compound & space group & theory & result \\
\hline
VSi & Cmmm & PET-OMAD-S (machine-learned potential) & unit cell volume 50.34 Å³; number of formula units Z 2 \\
tetragonal Al₈Ni₅Pt₅TiZn & I4̄, No. 82 & r²SCAN & unit cell volume 531.6 Å³; number of formula units Z 2 \\
orthorhombic Be₂GeN₄Si & Pmn2₁, No. 31 & HSE & unit cell volume 138.7 Å³; number of formula units Z 2; volume per atom 8.670 Å³ \\
alpha-Si₂W & - & vdW-DF-cx & unit cell volume 80.94 Å³; number of atoms in the cell 6 \\
cristobalite-type NOP & I2₁2₁2₁, No. 24 & r2SCAN+rVV10 & unit cell volume (12 atoms) 145.2 Å³ \\
orthorhombic lithium strontium antimonide (LiSrSb) & Pnma, No. 62 & r²SCAN & unit cell volume (12 atoms) 330.2 Å³ \\
orthorhombic OSY & Cmce, No. 64 & SG4 & unit cell volume 385.1 Å³; number of atoms in the cell 24 \\
cubic intermetallic ThTl₃ & Pm3̄m, No. 221 & r²SCAN & unit cell volume 111.0 Å³; number of formula units Z 1; volume per atom 27.74 Å³ \\
tetragonal scandium hafnium zirconium nitride (Sc₂HfZrN₄) & P4/mmm, No. 123 & GGA-PBEsol & unit cell volume 90.64 Å³; number of formula units Z 1 \\
tetragonal intermetallic HfTiNbGa & P4mm, No. 99 & MACE-MPA-0 (machine-learned potential) & unit cell volume (Z = 1) 72.90 Å³ \\
orthorhombic INSi & Pca2₁, No. 29 & r²SCAN & unit cell volume (Z = 4) 259.8 Å³ \\
Tl9SbTe3S3 & P1 & r2SCAN+rVV10 & unit cell volume (Z = 1) 489.9 Å³ \\
tetragonal intermetallic NiAg₃In₈ & P422, No. 89 & GGA-PBE & unit cell volume 266.6 Å³; number of atoms in the cell 12 \\
orthorhombic CHAsO & Pmn2₁, No. 31 & optB86b-vdW & unit cell volume 84.48 Å³; number of formula units Z 2 \\
orthorhombic lanthanum iron carbide (LaFe₂C₂) & Fmmm, No. 69 & MACE-MPA-0 (machine-learned potential) & unit cell volume (Z = 4) 248.0 Å³; volume per atom 12.40 Å³ \\
cubic titanium osmium silicide (TiOs₂Si) & Fm3̄m, No. 225 & MS-PBEl & unit cell volume (Z = 4) 216.1 Å³; volume per atom 13.51 Å³ \\